Simulation summary

1. AlBNP [P6̄m2, #187]: PET-OMat-S+D3(BJ) (machine-learned potential) unit cell volume 56.18 Å³, number of atoms in the cell 4
2. Ba₄GaI₃ [C2/m, #12]: r2SCAN+rVV10 unit cell volume (16 atoms) 691.0 Å³, volume per atom 43.19 Å³
3. Cs₂AuGaCl₆ [Fm3̄m, #225]: PET-MAD-S 1.6 (machine-learned potential) unit cell volume (Z = 4) 1088 Å³, volume per atom 27.20 Å³
4. ScAgTe₂ [P4̄m2, #115]: LDA unit cell volume 115.4 Å³, number of formula units Z 1
5. rhombohedral BaBiO₃: MACE-MPA-0 (machine-learned potential) unit cell volume (hexagonal axes) 515.7 Å³, number of formula units Z 6
6. W₂V₃ [Fmmm, #69]: MACE-MPA-0 (machine-learned potential) unit cell volume 294.3 Å³, number of formula units Z 4
7. PbPtSeTe [R3m, #160]: LDA unit cell volume (hexagonal axes) 290.1 Å³, number of atoms in the cell 12
8. Sc9W4Co [P63/mmc]: PBE unit cell volume 572.3 Å³, number of atoms in the cell 28
9. Bi₄SeS₂ [R3̄m, #166]: rev-vdW-DF2 unit cell volume (hexagonal axes, 21 atoms) 611.7 Å³
10. Mg₂Ni₃O₈ [C2/m, #12]: HSE06 unit cell volume (Z = 2) 249.0 Å³
11. WSi₂O₆ [C2/c, #15]: r2SCAN+U unit cell volume (Z = 4) 444.6 Å³
12. Mg2SnSiO6 [R3]: rigid-ion Morse (force field) unit cell volume (hexagonal axes) 309.5 Å³, number of atoms in the cell 30
13. LuHf2NbO8 [I-4]: r2SCAN+rVV10 unit cell volume 271.0 Å³, number of atoms in the cell 24
14. PbSnO₃ [P4mm, #99]: LDA unit cell volume 66.34 Å³, number of formula units Z 1
15. Pb2MnO4 [Fmmm]: PBEsol unit cell volume 364.1 Å³, number of formula units Z 4, volume per atom 13.00 Å³
16. Pt [Fm3̄m, #225]: optB86b-vdW unit cell volume 61.59 Å³, number of atoms in the cell 4